First-principles data

* Ti$_8$N$_2$H in C2/m, #12: DFT (r2SCAN) unit cell volume 289.7 Å³, number of formula units Z 2
* Li$_4$Y$_3$LuPt$_4$Ge$_4$ in P-43m, #215: PET-OMAD-S (machine-learned potential) unit cell volume (16 atoms) 268.0 Å³